First-principles data

Task: estimate the r²SCAN result for B2 Ca2 Pd6 Pt1 Sr1 [R-3m].
Answer: states at the Fermi level 0.21 per eV per atom

Task: estimate the r²SCAN result for intermetallic La2Mn2Cu15 [R-3m].
Answer: states at the Fermi level 0.52 per eV per atom

Q: What does r²SCAN give for intermetallic Ni5Pt2Ga2 [C2/m]?
A: The states at the Fermi level is 0.85 per eV per atom.

Q: What does r²SCAN give for intermetallic ScRh6Sn4 [P-6m2]?
A: The states at the Fermi level is 0.38 per eV per atom.